Cu3Au2Al2 (space group C2/m, #12) / r2SCAN / interband part of Im ε(ω) at a photon energy of 3 eV: 11 / interband part of Im ε(ω) at a photon energy of 5 eV: 6.0
LaMg6Cu2 (space group P4/mmm, #123) / r2SCAN / interband part of Im ε(ω) at a photon energy of 0.5 eV: 89 / interband part of Im ε(ω) at a photon energy of 0.75 eV: 42 / interband part of Im ε(ω) at a photon energy of 1 eV: 34 / interband part of Im ε(ω) at a photon energy of 1.25 eV: 35 / interband part of Im ε(ω) at a photon energy of 1.5 eV: 26 / interband part of Im ε(ω) at a photon energy of 2 eV: 18
Ca4InSi3 (space group Pmm2, #25) / r2SCAN / interband part of Im ε(ω) at a photon energy of 3 eV: 14 / interband part of Im ε(ω) at a photon energy of 5 eV: 6.7
MgZn4Ga4 (space group I4/mmm) / r2SCAN / interband part of Im ε(ω) at a photon energy of 0.5 eV: 168 / interband part of Im ε(ω) at a photon energy of 0.75 eV: 110 / interband part of Im ε(ω) at a photon energy of 1 eV: 58 / interband part of Im ε(ω) at a photon energy of 1.25 eV: 42 / interband part of Im ε(ω) at a photon energy of 1.5 eV: 27 / interband part of Im ε(ω) at a photon energy of 2 eV: 28
RhPd2In3 (space group P4/mmm, #123) / r2SCAN / interband part of Im ε(ω) at a photon energy of 3 eV: 9.0 / interband part of Im ε(ω) at a photon energy of 5 eV: 8.3
Ba3CaAg4 (space group P4/mmm) / r2SCAN / interband part of Im ε(ω) at a photon energy of 0.5 eV: 34 / interband part of Im ε(ω) at a photon energy of 0.75 eV: 13 / interband part of Im ε(ω) at a photon energy of 1 eV: 5.5 / interband part of Im ε(ω) at a photon energy of 1.25 eV: 4.5 / interband part of Im ε(ω) at a photon energy of 1.5 eV: 5.7 / interband part of Im ε(ω) at a photon energy of 2 eV: 8.3
LaAuSbS (space group R-3m, #166) / r2SCAN+rVV10 / interband part of Im ε(ω) at a photon energy of 0.5 eV: 6.2 / interband part of Im ε(ω) at a photon energy of 0.75 eV: 9.7 / interband part of Im ε(ω) at a photon energy of 1 eV: 16 / interband part of Im ε(ω) at a photon energy of 1.25 eV: 17 / interband part of Im ε(ω) at a photon energy of 1.5 eV: 11 / interband part of Im ε(ω) at a photon energy of 2 eV: 8.4
Ba2CaRuO6 (space group Fm-3m, #225) / r2SCAN / interband part of Im ε(ω) at a photon energy of 3 eV: 4.3 / interband part of Im ε(ω) at a photon energy of 5 eV: 0.09
YbAu2Si2 (space group I4/mmm, #139) / r2SCAN / interband part of Im ε(ω) at a photon energy of 3 eV: 15 / interband part of Im ε(ω) at a photon energy of 5 eV: 6.8
La3Ni2As2N3 (space group I4/mmm, #139) / r2SCAN / interband part of Im ε(ω) at a photon energy of 0.5 eV: 4.1 / interband part of Im ε(ω) at a photon energy of 0.75 eV: 9.4 / interband part of Im ε(ω) at a photon energy of 1 eV: 7.9 / interband part of Im ε(ω) at a photon energy of 1.25 eV: 6.6 / interband part of Im ε(ω) at a photon energy of 1.5 eV: 4.3 / interband part of Im ε(ω) at a photon energy of 2 eV: 8.4
Ba2Sr2Ga3 (space group C2/m) / r2SCAN / interband part of Im ε(ω) at a photon energy of 3 eV: 6.3 / interband part of Im ε(ω) at a photon energy of 5 eV: 3.5
BaPdPtAl2 (space group P4/nmm) / r2SCAN / interband part of Im ε(ω) at a photon energy of 3 eV: 5.0 / interband part of Im ε(ω) at a photon energy of 5 eV: 5.2
Hf4SiC2Sb (space group P-6m2, #187) / r2SCAN / interband part of Im ε(ω) at a photon energy of 0.5 eV: 59 / interband part of Im ε(ω) at a photon energy of 0.75 eV: 35 / interband part of Im ε(ω) at a photon energy of 1 eV: 25 / interband part of Im ε(ω) at a photon energy of 1.25 eV: 22 / interband part of Im ε(ω) at a photon energy of 1.5 eV: 21 / interband part of Im ε(ω) at a photon energy of 2 eV: 17
TiTaRh (space group C2/m, #12) / r2SCAN / interband part of Im ε(ω) at a photon energy of 0.5 eV: 52 / interband part of Im ε(ω) at a photon energy of 0.75 eV: 43 / interband part of Im ε(ω) at a photon energy of 1 eV: 47 / interband part of Im ε(ω) at a photon energy of 1.25 eV: 32 / interband part of Im ε(ω) at a photon energy of 1.5 eV: 25 / interband part of Im ε(ω) at a photon energy of 2 eV: 25
Ca2NiRh3Sb4 (space group P-4m2, #115) / r2SCAN / interband part of Im ε(ω) at a photon energy of 0.5 eV: 58 / interband part of Im ε(ω) at a photon energy of 0.75 eV: 40 / interband part of Im ε(ω) at a photon energy of 1 eV: 33 / interband part of Im ε(ω) at a photon energy of 1.25 eV: 22 / interband part of Im ε(ω) at a photon energy of 1.5 eV: 13 / interband part of Im ε(ω) at a photon energy of 2 eV: 9.1
MgGa4Al4 (space group I4/mmm) / r2SCAN / interband part of Im ε(ω) at a photon energy of 3 eV: 6.5 / interband part of Im ε(ω) at a photon energy of 5 eV: 1.1